[r²SCAN+rVV10, against HSE06's band edges] Ba₂SiS₄ (P2₁/m), K-on-Ba substitution: dopant acceptor ionization energy EA − EV = 0.88 eV, deepest defect level measured from the nearest band edge = 0.88 eV